- Sr3Rh2 (Cmmm): r2SCAN meta-GGA hull distance 32 meV per atom, crystal binding energy relative to isolated atoms 3.44 eV atom⁻¹, DOS(EF) 0.61 per eV per atom, bare Sommerfeld coefficient 7.20 mJ/(mol K²), density 4.80 g/cc
- rhombohedral Rh₄GaSi₃ (R3): r2SCAN meta-GGA hull distance 43 meV per atom, crystal binding energy relative to isolated atoms 5.60 eV atom⁻¹, DOS(EF) 0.58 per eV per atom, bare Sommerfeld coefficient 10.88 mJ/(mol K²), density 8.89 g/cc
- tetragonal CsCoRuP₂ (I4̄m2): r2SCAN meta-GGA hull distance 0.0 meV per atom, crystal binding energy relative to isolated atoms 4.37 eV atom⁻¹, DOS(EF) 0.33 per eV per atom, bare Sommerfeld coefficient 3.90 mJ/(mol K²), density 5.51 g/cc
- tetragonal CeIrSi₃ (I4mm): r2SCAN meta-GGA hull distance 0.0 meV per atom, crystal binding energy relative to isolated atoms 5.91 eV atom⁻¹, DOS(EF) 0.33 per eV per atom, bare Sommerfeld coefficient 3.85 mJ/(mol K²), density 7.84 g/cc, E_form (SOC) -0.883 eV atom⁻¹; vs experiment: Sommerfeld coefficient = 120 mJ/(mol K²) (low-temperature specific heat)